Simulation summary

Formula  Symmetry  Theory  Result
Mg2MnWO6  R3  r2SCAN+U  calculated Kane energy parameter of the lowest vertical band-to-band transition 0.16 eV; calculated absorption onset offset E_onset − E_g 0.06 eV; birefringence Δn at 589 nm 0.022; optical constant n at 589 nm 2.43
TeSe5  #5  r2SCAN+rVV10  calculated Kane energy parameter of the lowest vertical band-to-band transition 1.53 eV; calculated absorption onset offset E_onset − E_g 0.13 eV